Calculated properties

Q: What does r²SCAN give for BaAgZnF<sub>6</sub> in No. 5?
A: The E<sub>hull</sub> is 60 meV per atom, the E<sub>coh</sub> per atom is 3.95 eV/atom and the mass density is 4.66 g/cm^3.

Q: What does r2SCAN+U+rVV10 give for Cs<sub>2</sub>RbVBr<sub>6</sub> in No. 225?
A: The E<sub>hull</sub> is 39 meV per atom and the mass density is 3.95 g/cm^3.

Task: estimate the r2SCAN+rVV10 result for AlB<sub>12</sub>H<sub>12</sub> in No. 2.
Answer: E<sub>hull</sub> 0.0 meV per atom, E<sub>coh</sub> per atom 4.43 eV/atom and mass density 1.24 g/cm^3

Q: What does r2SCAN+rVV10 give for Cs2SrPaSe4 in P2/m?
A: The E<sub>hull</sub> is 0.0 meV per atom, the E<sub>coh</sub> per atom is 4.48 eV/atom, the mass density is 5.35 g/cm^3 and the formation enthalpy with spin-orbit coupling is -1.830 eV/atom.

Q: What does r2SCAN+rVV10 give for TlCuTiTe<sub>3</sub> in No. 11?
A: The E<sub>hull</sub> is 0.0 meV per atom, the E<sub>coh</sub> per atom is 3.70 eV/atom, the mass density is 7.16 g/cm^3 and the formation enthalpy with spin-orbit coupling is -0.519 eV/atom.

Task: estimate the r2SCAN+rVV10 result for SbXe<sub>2</sub>F<sub>9</sub> in No. 9.
Answer: E<sub>hull</sub> 0.0 meV per atom, E<sub>coh</sub> per atom 2.50 eV/atom, mass density 4.32 g/cm^3 and formation enthalpy with spin-orbit coupling -1.608 eV/atom

Task: estimate the r2SCAN+U result for Li<sub>4</sub>FeW<sub>2</sub>SbO<sub>12</sub> in No. 1.
Answer: E<sub>hull</sub> 42 meV per atom and mass density 6.30 g/cm^3

Q: What does r²SCAN give for Hg<sub>2</sub>P<sub>3</sub>Br in No. 60?
A: The E<sub>hull</sub> is 0.0 meV per atom, the E<sub>coh</sub> per atom is 2.29 eV/atom, the mass density is 6.63 g/cm^3 and the formation enthalpy with spin-orbit coupling is -0.235 eV/atom.